First-principles data

1. ZnSiSbP (I212121, No. 24): MACE-MPA-0 (machine-learned potential) cell volume 376.0 Å³, number of atoms in the cell 16
2. beta-Li3N: r2SCAN meta-GGA cell volume (Z = 2) 67.36 Å³
3. NiAs-type TiS: vdW-DF-cx cell volume 58.20 Å³, number of formula units Z 2
4. HfSe2S3 (P21/m, No. 11): r2SCAN+rVV10 cell volume 280.6 Å³, number of atoms in the cell 12
5. Ag3Au2Sn (C2): AM05 cell volume (12 atoms) 211.0 Å³
6. LiBa2O6I (Fm-3m, No. 225): DFT (PBEsol) cell volume (Z = 4) 540.3 Å³, volume per atom 13.51 Å³
7. zinc blende CdS: r2SCAN meta-GGA cell volume (8 atoms) 203.6 Å³, volume per atom 25.46 Å³
8. rock salt ZrN: DFT-LDA cell volume (8 atoms) 93.00 Å³